r2SCAN meta-GGA run on Ca2Mn2Ge2N [#12] finished: resistivity times mean free path along worst axis = 84.6 ×10⁻¹⁶ Ω m²
r2SCAN meta-GGA run on Ba3AlO4F [Pnma] finished: electron density of states mass = 0.91 m_e, effective density of conduction states at 300 K = 2.2e+19 per cm³, distance to the next conduction band = 0.27 eV, hole mass = 3.8 m_e, hole density of states mass = 7.8 m_e, effective density of valence states at 300 K = 5.5e+20 per cm³
r2SCAN meta-GGA run on Y3Pd2Si3 [#63] finished: formation energy = -1.01 eV per atom
HSE06 hybrid DFT run on ScAl5N6 [#156], (0001) plane strained biaxially by +3%, remaining dimensions unchanged finished: computed smallest direct gap = 4.322 eV
r2SCAN with HSE06 band edges run on Tm3B5O12 [#53], point defect Tm_{i}, defect formation energy minimized over growth conditions finished: formation energy with Fermi level at valence band top (charge +3) = -5.96 eV, formation energy with Fermi level at valence band top (charge +1) = 4.35 eV, formation energy with Fermi level at valence band top (charge 0) = 10.21 eV, formation energy with Fermi level at valence band top (charge -1) = 16.70 eV, formation energy with Fermi level at valence band top (charge -2) = 23.91 eV
DFT (PBEsol) run on ordered PbS0.6Se0.4 [#71] (remark: without LO-TO splitting) finished: highest zone-center phonon = 213 cm⁻¹
r2SCAN meta-GGA run on Ti2ZnN [P63/mmc], (10-11) surface finished: surface energy = 2.00 J/m²
r2SCAN meta-GGA run on Ni2P [#62] finished: states at the Fermi level = 0.66 per eV per atom
r2SCAN meta-GGA run on HfGa2Al8 [#71] finished: formation energy = -0.10 eV per atom
MACE-MPA-0 (machine-learned potential) run on NaCdPSe4 [#82] (remark: doubtful: it relaxed to a cell whose proportions differ from the given one's by over 8%; without LO-TO splitting) finished: highest zone-center phonon = 360 cm⁻¹
r2SCAN+rVV10 run on RaPuCl6 [R-3] finished: nearest neighbours (Pu–Cl) = 2.60 Å, nearest neighbours (Ra–Cl) = 3.18 Å
r2SCAN+U run on CaV2O5 [#59] finished: percent change of axes for 1 percent of volume (a) = 0.07, percent change of axes for 1 percent of volume (b) = 0.21, percent change of axes for 1 percent of volume (c) = 0.72
r2SCAN meta-GGA run on MgMoO4 [#63], (011) surface plane finished: surface ionization energy = 8.10 eV
r2SCAN meta-GGA run on Zr2Be17 [#166] finished: computed band gap = 0.00 eV
r2SCAN+rVV10 run on α-GaGeTe(0001) on a rhombohedral LaSb5O12(10-11) substrate finished: work of separation = 0.22 J/m², shortest distance across = 3.05 Å, interface dipole = -0.85 eV
r2SCAN meta-GGA run on UCoSi2 [#63] finished: electrons per atom (filled shells, Si 3p) = 2.7, band centre from the Fermi level (filled shells, Si 3p) = -3.57 eV